First-principles data

ScNb₄S₈ [No. 194]
functional: DFT-r2SCAN
unscreened free-carrier plasma energy ħω_p: 1.96 eV
lowest unscreened intraband plasma energy over electric-field directions: 0.83 eV
energy of the lowest plasmon mode: 20.87 eV
total solar absorptance of an opaque surface: 67 %
daylight transmission at 10 nm thickness: 42 %
hyperbolic bandwidth: 0.27 eV